DFT results

formula & space group & case & functional & remark & result \\
\hline
aragonite (CaCO3) & - & substitutional lithium on the calcium site & DD-RSH-CAM & further charges may be stable & trap level Et − Ev (0/-) 2.32 eV; trap depth Ec − Et (0/-) 6.74 eV \\
Nb2Al3 & Fdd2 & - & r2SCAN & metallic, and in good metals electrons carry most of the heat & carrier thermal conductivity at room temperature according to the Wiedemann–Franz law 12 W/m-K; Pugh's ratio B/G 1.72; speed of longitudinal sound waves 6.98 km s⁻¹; shear wave velocity 3.99 km s⁻¹; mean sound velocity vm 4.44 km s⁻¹; characteristic Debye temperature Θ 522 K; κL,min 1.3 W/m-K \\
In6AlAs2Sb5 & Cm & - & B1WC & - & calculated energy band gap 0.37 eV \\
Pb5O4 & Pmmn & - & r2SCAN+rVV10 & - & magnetization M 0.00 μB/atom \\